Formula	Space group	Theory	Mean atomic volume [A^3/atom]
BaO (baria)	#194	DFT (r2SCAN)	21.0